| Compound | Space group | Functional | Formation energy from the elements [eV/atom] |
|---|---|---|---|
| RbCa<sub>2</sub>Cl<sub>5</sub> | Immm, #71 | hybrid DFT (HSE06) | -2.4 |
| CrVSe<sub>3</sub> | R-3, #148 | r²SCAN+rVV10 | -0.9 |
| CsAuMgTe<sub>2</sub> | Cmme, #67 | MACE-MPA-0 (machine-learned potential) | -0.8 |
| Ca3AgAl3Ge2 | P-62m | DFT (r2SCAN) | -0.5 |
| Mg<sub>2</sub>Ir<sub>2</sub>B | Cmmm, #65 | DFT (r2SCAN) | -0.5 |
| Na<sub>4</sub>Pu<sub>3</sub>HfS<sub>8</sub> | R-3m, #166 | DFT (r2SCAN) | -1.9 |
| PbGaF<sub>5</sub> | C2/c, #15 | DFT (r2SCAN) | -2.7 |
| Mg<sub>2</sub>ZnInGa | P2<sub>1</sub>/m, #11 | DFT (r2SCAN) | -0.1 |